compound & symmetry & functional & first-step mass uptake from ice [%] \\
\hline
Al4SiO8 & P-1 & DFT-r2SCAN & 6.8 \\